{"compound": "HfWO4", "space_group": "#4", "method": "r²SCAN+U", "unit cell volume [Å³]": 145.9, "number of formula units Z": 2, "volume per atom [Å³]": 12.16}